Computed values

Calculations on tetragonal Ti2Si (I4/mcm) with r2SCAN yield a modulus of elasticity in shear of 109 GPa and a Young modulus of 263 GPa.